Calculated properties

Crystal	Symmetry	Functional	Energy separation to the next conduction band of the same spin [eV]	Effective hole mass [m0]	Density of states effective mass of holes [m0]	VB effective density of states at room temperature [cm^-3]	E(VB) − E(VB−1) in the spin channel of the valence-band maximum [eV]
Gd$_{2}$SiO$_{4}$Te	Pbcm	r²SCAN	0.00	0.98	4.0	2e+20	0.00